Calculated properties

Formula & Space group & Case & Functional & Cubic anharmonic force as a percentage of the harmonic force at classical thermal displacements & Four-phonon share of heat-carrying phonon scattering in per cent & Coherence contribution to lattice thermal conductivity in percent \\
\hline
ZnNd$_{2}$BaO$_{5}$ & I4/mcm & at T = 600 K & DFT-r2SCAN & 22 & 16 & 33 \\
Yb$_{2}$KCsP$_{2}$ & P4mm & at T = 300 K & r2SCAN+rVV10 & 22 & 25 & 7 \\
AlMgY$_{3}$S$_{7}$ & P6$_{3}$ & at T = 600 K & DFT-r2SCAN & 24 & 9 & 31 \\
CuSbS3 & R-3 & at 600 K & r2SCAN+rVV10 & 24 & 14 & 3 \\
PdV2O6 & C2/c & at 300 K & DFT-r2SCAN & 15 & 21 & 11 \\
Y2CoTiO6 & P21/c & at 300 K & r2SCAN+U & 14 & 8 & 12 \\
CuYBaTe$_{3}$ & Cmcm & at T = 300 K & r2SCAN+rVV10 & 22 & 13 & 9 \\
GaSiTe & R-3m & at T = 600 K & r2SCAN+rVV10 & 23 & 26 & 1 \\